Simulation summary

Within r2SCAN, Sr2BiAlS5 [Cmc2_1] is found to have an elastic constant C44 of 21.2 GPa, an elastic constant C55 of 36.8 GPa and an elastic constant C66 of 29.6 GPa.
Within r2SCAN, SrSnIrO6 [P-31c] is found to have a band gap pressure coefficient of -7.3 meV/GPa, a calculated V(dE_g/dV) of 0.64 eV, a calculated hydrostatic deformation potential of the lowest direct gap (dE/d ln V) of 0.10 eV, a logarithmic derivative of the magnetic moment with respect to volume of 0.06 and a hydrostatic bulk modulus of 86.7 GPa.
Within r2SCAN+D3(BJ), ReNbS4 [R3m] (lattice fixed to that of ReVS4) is found to have a magnetization M of 0.04 μB per atom.
GaAl3Te6 [P1] was studied in G0W0@r2SCAN (with r2SCAN's spin-orbit coupling added), where its calculated direct QP gap (G₀W₀+SOC) equals 2.19 eV and its lowest direct bandgap relative to the fundamental bandgap (one-shot GW with spin-orbit interaction) equals 0.24 eV.
Sr8Si11 [Imm2] was studied in r2SCAN, where its elastic constant C11 equals 89.5 GPa, its elastic constant C12 equals 32.1 GPa, its elastic constant C13 equals 28.5 GPa, its elastic constant C22 equals 91.0 GPa, its elastic constant C23 equals 22.8 GPa and its elastic constant C33 equals 93.3 GPa.
Ag2PtF8 [C2/m] was studied in r2SCAN, where its magnitude of ms(Ag) with SOC equals 0.49 μB.
The Ge_As defect in lanthanum diarsenide (LaAs2) [P2_1/c] (lattice site 4e (0.28, 0.62, 0.45), growth environment where the defect forms most readily) was studied in r2SCAN+rVV10 with HSE06 band edges, where its energy of formation for net charge +1 with the electron chemical potential at the VBM equals 1.20 eV, its energy of formation for net charge 0 with the electron chemical potential at the VBM equals 0.97 eV and its energy of formation for net charge -1 with the electron chemical potential at the VBM equals 1.11 eV.
BiCu2O4 [I4_1/a] was studied in r2SCAN, where its O 2p PDOS per atom integrated over occupied states equals 5.0 and its centroid of the occupied O 2p PDOS (E_VBM = 0) equals -3.76 eV.
The Va_S defect in ZnAlAsS [R3m] (growth conditions giving the lowest defect formation energy) was studied in r2SCAN with HSE06 band edges (remark: further charges may be stable), where its energy of formation for net charge +2 with the electron chemical potential at the VBM equals 0.64 eV, its energy of formation for net charge +1 with the electron chemical potential at the VBM equals 1.58 eV, its energy of formation for net charge 0 with the electron chemical potential at the VBM equals 2.17 eV, its energy of formation for net charge -1 with the electron chemical potential at the VBM equals 4.06 eV, its energy of formation for net charge -2 with the electron chemical potential at the VBM equals 5.83 eV and its energy of formation for net charge -3 with the electron chemical potential at the VBM equals 8.70 eV.
Within r2SCAN, Sc2AgAu [P4/mmm] is found to have a spectral position of the reflectivity minimum of 520 nm and a dip reflectivity R_dip of 27 %.
Within r2SCAN, SrO [P63/mmc] is found to have an elastic constant C11 of 156 GPa, an elastic constant C12 of 68.1 GPa, an elastic constant C13 of 32.3 GPa, an elastic constant C33 of 239 GPa and an elastic constant C44 of 38.1 GPa.
Within r2SCAN, La3Au4Zn4 [Immm] is found to have an enthalpy of formation of -0.68 eV atom⁻¹.
Within r2SCAN, orthorhombic La2TiO5 is found to have a pressure derivative of the highest mode frequency of 4.0 cm-1/GPa, a mode Grüneisen parameter γ of the highest optical phonon of 0.59, a lowest mode Grüneisen constant from 50 cm-1 upwards of -1.6 and a bulk modulus B of 123 GPa.
Ta2Ru [I4/mmm] was studied in PBEsol, where its magnetization M equals 0.00 μB per atom.
BaInF6 [P2/c] was studied in r2SCAN shifted to the HSE06 gap, where its n∞ equals 1.61, its optical dielectric constant equals 2.60, its RI at 589 nm equals 1.67, its birefringence in the long-wavelength limit equals 0.294, its refractive-index anisotropy at 589 nm equals 0.404 and its Abbe value equals 9.9.
Within r2SCAN, Cu2MgSiSeS3 [Cm] is found to have a splitting of the top two valence bands of 0.01 eV.
Within r2SCAN, Lu2Zr2O7 [C2/m] is found to have a vibrational frequency with the highest IR intensity of 504 cm-1, an IR intensity of the most intense mode of 2287 km/mol, an IR intensity summed over all modes of 10979 km/mol and an ωLO,max of 936 cm-1.
Within r2SCAN+rVV10, YZn3GaBi4 [P-3] is found to have a ρ of 8.50 g/cm³, a decomposition energy ΔEd (compound minus competing phases) of 61 meV per atom, an atomisation energy per atom of 2.74 eV atom⁻¹ and a Fermi-level density of states of 0.18 per eV per atom.
Y5Ge3 [P63/mcm] was studied in r2SCAN, where its one-dimensional rms displacement of Y atoms at 0 K equals 0.041 Å and its one-dimensional rms displacement of Ge atoms at 0 K equals 0.043 Å.
Within r2SCAN + SOC, holes in chalcopyrite silver indium ditelluride (remark: The undoped crystal's own electrons and holes change the coefficient by 10 μV/K or more up to 10¹⁸ per cm³ at 600 K and up to 10¹⁹ at 900 K, and the second set's often at heavier doping and lower temperature too. Those values, of which some even have their sign reversed, hang on the gap, and on giving electrons and holes the same relaxation time. r2SCAN usually makes a gap too narrow. HSE06 gives these bands a gap of 0.79 eV) is found to have an absolute Seebeck coefficient S(T = 600 K) at doping level N = 1e+18 cm⁻³ of 438 μV K⁻¹, an absolute Seebeck coefficient S(T = 600 K) at doping level N = 1e+19 cm⁻³ of 346 μV K⁻¹, an absolute Seebeck coefficient S(T = 600 K) at doping level N = 1e+20 cm⁻³ of 172 μV K⁻¹ and an absolute Seebeck coefficient S(T = 600 K) at doping level N = 1e+21 cm⁻³ of 62 μV K⁻¹.
Electrons in InS [R3m] was studied in HSE06 + SOC, where its absolute Seebeck coefficient S(T = 300 K) at doping level N = 1e+18 cm⁻³ equals -278 μV K⁻¹, its absolute Seebeck coefficient S(T = 300 K) at doping level N = 1e+19 cm⁻³ equals -110 μV K⁻¹ and its absolute Seebeck coefficient S(T = 300 K) at doping level N = 1e+20 cm⁻³ equals -29 μV K⁻¹.
Within r2SCAN linear response, Fe6CoGe [R-3m] (transition: Curie) is found to have a mean-field Curie temperature from linear-response theory of 2435 K, a Curie-Weiss temperature from linear response of 2241 K, an energy width of the spin-wave dispersion from a linear-response (LR) calculation of 1210 meV and a spin wave stiffness coefficient calculated by the linear-response method of 394 meV Å².
NaAmO2 [I4_1/amd] was studied in r2SCAN, where its O quadrupolar coupling constant CQ (absolute value) equals 0.331 MHz and its O NQR frequency ν_NQR (highest line) equals 0.096 MHz.
Within LDA, Zr3NiN [Cmcm] (remark: doubtful: it includes the strain energy of another functional's geometry) is found to have an enthalpy of formation of -1.16 eV atom⁻¹.